Computed values

compound  symmetry  theory  result
LaRh2Zn3  P6/mmm  HSE06  volume of the unit cell 106.2 Å³; number of formula units Z 1
tetragonal BaB3P5  P-42_1m, tetragonal  PBEsol  unit cell volume 291.2 Å³; number of atoms in the cell 18
CaMgIn2I6  Pm  r2SCAN+rVV10  unit cell volume 388.7 Å³; number of formula units Z 1
rhombohedral NiBaLi6O6  R-3m, rhombohedral  PBE  conventional cell volume (hexagonal axes) 405.3 Å³; number of atoms in the cell 42
rhombohedral Hf3Te2Se  R32, rhombohedral  r2SCAN+SOC  cell volume V (hexagonal axes) 397.6 Å³; number of formula units Z 3; volume per atom 22.09 Å³
trigonal Al2Ga2N3As  P3m1, trigonal  PET-OMat-S (machine-learned potential)  unit cell volume 107.8 Å³; number of atoms in the cell 8; volume per atom 13.47 Å³
Rb2LaSbTe3S  Pm  r2SCAN+D3(BJ)+SOC  cell volume V 294.4 Å³; number of formula units Z 1
tetragonal MoCuLiO4  I-4, tetragonal  r2SCAN+D4  volume of the unit cell (14 atoms) 183.3 Å³